Simulation summary

Within r²SCAN, hexagonal Sc6Rh5Al7 in P63/mcm is found to have a cell volume (36 atoms) of 598.7 Å³. Within EAM (force field), TiAl in P-6m2 is found to have a cell volume of 33.16 Å³ and a number of formula units Z of 1. Within r²SCAN, tetragonal Ta2V2WFe in P4mm (remark: doubtful) is found to have a cell volume of 89.92 Å³, a number of formula units Z of 1 and a volume per atom of 14.99 Å³. Within r²SCAN, monoclinic Ca3Ir2C in C2/c is found to have a cell volume of 511.9 Å³, a number of formula units Z of 4 and a volume per atom of 21.33 Å³. Pr3RhTe4 in Cc was studied in r2SCAN+rVV10, where its cell volume (Z = 4) equals 914.9 Å³. Within r²SCAN, hexagonal LiAgSe in P63/mmc is found to have a cell volume (Z = 2) of 116.0 Å³. trigonal Ta3Nb2CN4 in P3m1 was studied in r2SCAN+SOC, where its cell volume (Z = 1) equals 109.2 Å³ and its volume per atom equals 10.92 Å³. rhombohedral lanthanum lutetium oxide in R-3 was studied in OFR2, where its cell volume (hexagonal axes) equals 456.1 Å³ and its number of formula units Z equals 6. Within r²SCAN, tetragonal YSc3Mg12 in P4/mmm is found to have a cell volume (Z = 1) of 376.5 Å³. monoclinic Sb4S3Te3 in C2/m was studied in LDA, where its cell volume (20 atoms) equals 558.6 Å³. Within r²SCAN, orthorhombic Zn3RuO5 in Pnma is found to have a cell volume of 418.7 Å³ and a number of formula units Z of 4. CdAl4Sb4S in R3m was studied in HSE06, where its cell volume (hexagonal axes) equals 859.2 Å³ and its number of atoms in the cell equals 30. Within r²SCAN, orthorhombic aluminum tantalate in Cmmm is found to have a cell volume of 124.0 Å³, a number of formula units Z of 2 and a volume per atom of 10.33 Å³. Within PBEsol, trigonal Rb2MgCrH6 in P-3m1 is found to have a cell volume (Z = 1) of 156.3 Å³. Within GFN1-xTB (tight binding), tetragonal MoW7 in P4/mmm is found to have a cell volume of 137.7 Å³ and a number of formula units Z of 1. Within PBEsol, CaSnCd2O4 in Aem2 is found to have a cell volume (Z = 4) of 448.5 Å³.